r2SCAN+rVV10 gives orthorhombic RbH₂SBr [Pmma, orthorhombic] an energy above the convex hull of 33 meV per atom, an E_coh per atom of 2.88 eV atom⁻¹ and a density of 2.48 g/cm3.